With r²SCAN, we obtain for Sc₃Pd₄ [#148] a C15 of 0.6 GPa.

Calculations on Co₃Sb(PO₄)₄ [#6] with r²SCAN+U yield a C11 of 126 GPa, a C12 of 13.7 GPa, a C13 of 35.3 GPa, a C22 of 144 GPa, a C23 of 9.6 GPa and a C33 of 127 GPa.

With r²SCAN+U, we obtain for KFeCl₃ [#62] a C44 of 15.4 GPa, a C55 of 12.8 GPa and a C66 of 19.8 GPa.

With r²SCAN, we obtain for GdNi [#63] a C11 of 96.3 GPa, a C12 of 56.8 GPa, a C13 of 66.6 GPa, a C22 of 88.8 GPa, a C23 of 71.4 GPa and a C33 of 104 GPa.

Calculations on V7Al45 [C2/m] with r²SCAN yield a C11 of 207 GPa, a C12 of 55.5 GPa, a C13 of 53.4 GPa, a C22 of 205 GPa, a C23 of 59.7 GPa and a C33 of 201 GPa.

Calculations on Ba2Pd6AgSi [C2/m] with r²SCAN yield a C44 of 30.1 GPa, a C55 of 27.3 GPa, a C66 of 29.9 GPa, a C15 of -3.7 GPa, a C25 of -16.2 GPa and a C35 of -8.5 GPa.

With r²SCAN, we obtain for CuInW₂O₈ [#15] a C46 of -7.7 GPa.

Calculations on Ba₂NiP₂ [#12] with r²SCAN+rVV10 yield a C44 of 30.5 GPa, a C55 of 41.5 GPa, a C66 of 27.7 GPa, a C15 of 3.8 GPa, a C25 of 6.7 GPa and a C35 of -0.5 GPa.

With r²SCAN+rVV10, we obtain for TiTaS4 [C2/m] a C46 of -25.2 GPa.

With r²SCAN, we obtain for Nb₂WAu [#65] a C11 of 297 GPa, a C12 of 170 GPa, a C13 of 185 GPa, a C22 of 296 GPa, a C23 of 152 GPa and a C33 of 306 GPa.

With r²SCAN, we obtain for Y₄GeSeS₂ [#10] a C44 of 70.3 GPa, a C55 of 70.6 GPa, a C66 of 56.3 GPa, a C15 of -22.5 GPa, a C25 of 21.6 GPa and a C35 of 1.3 GPa.

Calculations on TiRuRh₂ [#123] with r²SCAN yield a C11 of 351 GPa, a C12 of 226 GPa, a C13 of 197 GPa, a C33 of 382 GPa, a C44 of 172 GPa and a C66 of 181 GPa.

Calculations on Ba₆P₂I₃Br [#12] with r²SCAN+rVV10 yield a C44 of 25.4 GPa, a C55 of 25.5 GPa, a C66 of 17.4 GPa, a C15 of -11.9 GPa, a C25 of 11.9 GPa and a C35 of 0.4 GPa.

With r²SCAN, we obtain for CaPdCu2Si [Imm2] a C44 of 44.3 GPa, a C55 of 41.3 GPa and a C66 of 40.5 GPa.

Calculations on MnTiSe3 [P21/m] with r²SCAN+rVV10 yield a C46 of -1.1 GPa.

Calculations on Sc2Pd3Ge2 [C2/m] with r²SCAN yield a C11 of 199 GPa, a C12 of 86.7 GPa, a C13 of 83.3 GPa, a C22 of 176 GPa, a C23 of 115 GPa and a C33 of 173 GPa.

With r²SCAN, we obtain for yttrium oxyfluoride [#70] a C44 of 87.5 GPa, a C55 of 49.0 GPa and a C66 of 56.0 GPa.

With r²SCAN, we obtain for SrAgCrSe3 [P21/m] a C44 of 29.4 GPa, a C55 of 19.6 GPa, a C66 of 39.5 GPa, a C15 of -8.2 GPa, a C25 of -2.6 GPa and a C35 of 9.6 GPa.

With r²SCAN, we obtain for AgCu2TeS [P21/m] a C46 of 0.5 GPa.

Calculations on C₉H₉NO₃S [#2] with r²SCAN+rVV10 yield a C45 of 1.2 GPa, a C46 of -0.2 GPa and a C56 of 0.5 GPa.

Calculations on SrRh₆Sn₃As [#187] with r²SCAN yield a C11 of 235 GPa, a C12 of 112 GPa, a C13 of 121 GPa, a C33 of 216 GPa and a C44 of 84.9 GPa.

Calculations on CaIrInSn [Amm2] with r²SCAN yield a C11 of 117 GPa, a C12 of 82.9 GPa, a C13 of 50.8 GPa, a C22 of 148 GPa, a C23 of 48.1 GPa and a C33 of 115 GPa.

With r²SCAN, we obtain for Ti₄NbIr₅ [#123] a C11 of 424 GPa, a C12 of 128 GPa, a C13 of 190 GPa, a C33 of 390 GPa, a C44 of 90.9 GPa and a C66 of 69.1 GPa.

With r²SCAN, we obtain for Nb₃Mo₂ [#139] a C11 of 374 GPa, a C12 of 129 GPa, a C13 of 138 GPa, a C33 of 356 GPa, a C44 of 42.4 GPa and a C66 of 40.7 GPa.

Calculations on ScZr₂InC [#123] with r²SCAN yield a C11 of 284 GPa, a C12 of 63.2 GPa, a C13 of 54.3 GPa, a C33 of 243 GPa, a C44 of 86.4 GPa and a C66 of 73.5 GPa.

With r²SCAN+U, we obtain for Mg(VO)2(PO4)2 [P21/c] a C11 of 276 GPa, a C12 of 73.6 GPa, a C13 of 69.7 GPa, a C22 of 177 GPa, a C23 of 65.9 GPa and a C33 of 123 GPa.

With r²SCAN, we obtain for Gd₅Ru₂ [#15] a C44 of 31.7 GPa, a C55 of 26.6 GPa, a C66 of 16.8 GPa, a C15 of 0.7 GPa, a C25 of -5.3 GPa and a C35 of -3.4 GPa.

Calculations on ZrTiV₄ [#119] with r²SCAN yield a C11 of 145 GPa, a C12 of 107 GPa, a C13 of 90.8 GPa, a C33 of 148 GPa, a C44 of 10.0 GPa and a C66 of 5.8 GPa.

With r²SCAN+U, we obtain for MgCrP₂O₇ [#2] a C24 of 27.3 GPa, a C25 of -1.1 GPa, a C26 of 17.1 GPa, a C34 of 17.4 GPa, a C35 of -16.6 GPa and a C36 of 0.9 GPa.

Calculations on SrLaGa [#63] with r²SCAN yield a C11 of 46.9 GPa, a C12 of 16.3 GPa, a C13 of 11.5 GPa, a C22 of 29.7 GPa, a C23 of 13.3 GPa and a C33 of 55.8 GPa.

With r²SCAN+rVV10, we obtain for AuTeCl₇ [#2] a C24 of 1.1 GPa, a C25 of -1.6 GPa, a C26 of -1.8 GPa, a C34 of -3.3 GPa, a C35 of 1.1 GPa and a C36 of 0.7 GPa.

Calculations on Bi₂MgZrO₆ [#146] with r²SCAN yield a C15 of 1.7 GPa.